Simulation summary

Formula; Symmetry; Theory; Result
Cs2SeF2Cl4; I4/mmm, #139; HSE06 hybrid DFT; lowest zone-center optical phonon frequency (negative if imaginary) -28.55 1/cm
I-4 ZnIn2Te4(100) covered by F-43m NbRuSb(100); -; r2SCAN+rVV10; "work of separation (WoS) 1.24 J/m^2; d_min (film–substrate) 2.73 Å; interfacial dipole shift -1.16 eV"
BeGaPSe; Pmn21; HSE06 hybrid DFT; calculated band-gap energy 2.3 eV
ZrTl2I4Br2; C2/m, #12; r2SCAN+rVV10 shifted to the HSE06 gap; "calculated E_onset − E_g 0.24 eV; E_onset (direct absorption, α = 10/μm) 3.00 eV; absorption coefficient at 589 nm from direct transitions 0.00 per μm; limiting efficiency of a 0.5-micrometre-thick solar cell based on the direct absorption spectrum 7.6 %"